Simulation summary

KRbTl₂O₂ (potassium rubidium thallium oxide) in Cm, monoclinic
functional: r2SCAN+D3(BJ)
lowest optical phonon at the zone centre (negative if imaginary): 52.51 cm⁻¹
mean electronic relative permittivity: 4.613
long-wavelength refractive index (mean over directions): 2.148

V₂CoIrSi₂ (vanadium cobalt iridium silicide) in P4̄m2, tetragonal
functional: SevenNet-0 (machine-learned potential)
lowest optical phonon at the zone centre (negative if imaginary): 57.55 cm⁻¹

La₃AuN₃ (lanthanum gold nitride) in P4/mmm, tetragonal
functional: DFT-PBEsol
lowest optical phonon at the zone centre (negative if imaginary): 81.54 cm⁻¹
resistivity from phonons at 300 K (in the basal plane): 19.66 μΩ cm
resistivity from phonons at 300 K (along c): 48.76 μΩ cm
electron-phonon coupling constant λ: 0.211
electrons' mean free path at 300 K: 11.22 nm

InAl3PSb3 in Pmm2
functional: DFT-PBEsol
lowest optical phonon at the zone centre (negative if imaginary): 38.49 cm⁻¹